At the r²SCAN+U level, Ca2CrSbO6 (P-31c) shows a unit-cell volume of 256.0 Å³ and a number of atoms in the cell of 20.